compound & space group & case & functional & Seebeck coefficient at 600 K and a carrier concentration of 1e+18 cm⁻³ [μV/K] & Seebeck coefficient at 600 K and a carrier concentration of 1e+19 cm⁻³ [μV/K] & Seebeck coefficient at 600 K and a carrier concentration of 1e+20 cm⁻³ [μV/K] & Seebeck coefficient at 600 K and a carrier concentration of 1e+21 cm⁻³ [μV/K] \\
\hline
BaBiO2I & Cmcm, #63 & mobile electrons & HSE06 + spin-orbit coupling & -667 & -469 & -273 & -93 \\
Rb2PtAs2 & Cmcm & holes & HSE06 + spin-orbit coupling & 684 & 485 & 285 & 70 \\